Computed values

formula  symmetry  functional  cell volume (12 atoms) [Å³]
NbWSi4 (niobium tungsten silicide)  #65  PET-OMat-S (machine-learned potential)  170.6